## AlB2-type TaB2 (P6/mmm, No. 191)
DFT (PBE) results
unit-cell volume: 27.63 Å³
number of atoms in the cell: 3

## Cu3Al5 (P-6m2, No. 187)
rSCAN results
unit-cell volume (Z = 1): 111.8 Å³

## Pb2SnS2Se (P-3m1, No. 164)
SevenNet-l3i5 (machine-learned potential) results
unit-cell volume: 163.9 Å³
number of atoms in the cell: 6

## MgInAs (R-3m, No. 166)
r²SCAN+rVV10 results
unit-cell volume (hexagonal axes): 450.5 Å³
number of atoms in the cell: 18

## ThZn2 (P6/mmm)
PET-OMat-S (machine-learned potential) results
unit-cell volume: 65.01 Å³
number of formula units Z: 1
volume per atom: 21.67 Å³

## Ti7CdC6H2 (R-3m, No. 166)
DFT-LDA results
unit-cell volume (hexagonal axes, 48 atoms): 474.7 Å³

## TaH2 (P63mc, No. 186)
r2SCAN meta-GGA results
unit-cell volume: 46.08 Å³
number of formula units Z: 2

## SnPb3Te4 (Pm-3m)
DFT (PBEsol) results
unit-cell volume (Z = 1): 262.7 Å³
volume per atom: 32.84 Å³

## ZrNbO4 (P-4m2, No. 115)
MACE-MPA-0 (machine-learned potential) results
unit-cell volume: 67.84 Å³
number of formula units Z: 1

## PbBi3 (R-3m)
r²SCAN+D4 results
unit-cell volume (hexagonal axes): 2047 Å³
number of formula units Z: 15

## pyrochlore Hg2Ru2O7
r2SCAN meta-GGA results
unit-cell volume: 1069 Å³
number of formula units Z: 8
volume per atom: 12.15 Å³

## In2GaAlO6 (P-6m2)
DFT-LDA results
unit-cell volume: 110.3 Å³
number of formula units Z: 1

## MgS (F-43m)
PBE0 results
unit-cell volume: 181.6 Å³
number of atoms in the cell: 8
volume per atom: 22.70 Å³

## Cu2GeTe3 (Imm2, No. 44)
r2SCAN meta-GGA results
unit-cell volume: 321.8 Å³
number of atoms in the cell: 12
volume per atom: 26.81 Å³

## ZrNb2Si6 (C222, No. 21)
r²SCAN+rVV10 results
unit-cell volume: 271.9 Å³
number of formula units Z: 2

## Ti4Sb (Imma)
r2SCAN meta-GGA results
unit-cell volume: 349.4 Å³
number of atoms in the cell: 20

## Zr2Ga (I4/mcm, No. 140)
r2SCAN meta-GGA results
unit-cell volume: 244.2 Å³
number of formula units Z: 4

## HfPtSe4 (C2/m, No. 12)
PET-MAD-S 1.6+D3(BJ) (machine-learned potential) results
unit-cell volume: 564.2 Å³
number of atoms in the cell: 24

## ordered Ga0.5Al0.5As (P3m1, No. 156)
PBE+D3(BJ) results
unit-cell volume (4 atoms): 91.90 Å³

## Rh2CuAl (Fm-3m, No. 225)
r2SCAN meta-GGA results
unit-cell volume (Z = 4): 207.4 Å³
volume per atom: 12.96 Å³

## La2Pd6In (P-3m1, No. 164)
r2SCAN meta-GGA results
unit-cell volume (9 atoms): 180.7 Å³
volume per atom: 20.08 Å³

## RbPbCl3 (R-3, No. 148)
SevenNet-0+D3(BJ) (machine-learned potential) results
unit-cell volume (hexagonal axes, 30 atoms): 1039 Å³

## GeSi2 (C2/m, No. 12)
SevenNet-l3i5 (machine-learned potential) results
unit-cell volume (24 atoms): 514.7 Å³

## GeRu3O8 (Immm, No. 71)
DFT (PBEsol) results
unit-cell volume: 243.1 Å³
number of formula units Z: 2

## P5I2 (R-3m, No. 166)
PBE+D3(BJ) results
unit-cell volume (hexagonal axes, 21 atoms): 440.6 Å³

## TiMoB4 (P6/mmm, No. 191)
DFT (PBEsol) results
unit-cell volume: 50.76 Å³
number of formula units Z: 1

## NiAs-type BaO (P63/mmc, No. 194)
WC results
unit-cell volume (Z = 2): 79.85 Å³

## HfSiSe (P4/nmm)
DFT (PBEsol) results
unit-cell volume (6 atoms): 105.6 Å³

## RhRu (P3m1, No. 156)
SevenNet-0 (machine-learned potential) results
unit-cell volume (Z = 2): 57.03 Å³
volume per atom: 14.26 Å³

## Fe3Co2Al3 (R3m, No. 160)
r2SCAN meta-GGA results
unit-cell volume (hexagonal axes, 24 atoms): 277.2 Å³
volume per atom: 11.55 Å³

## TiCoSi4 (R-3m, No. 166)
r2SCAN meta-GGA results
unit-cell volume (hexagonal axes, Z = 3): 260.0 Å³
volume per atom: 14.45 Å³

## Ag2HgZnF4 (I-42m, No. 121)
r2SCAN meta-GGA results
unit-cell volume: 279.2 Å³
number of formula units Z: 2
volume per atom: 17.45 Å³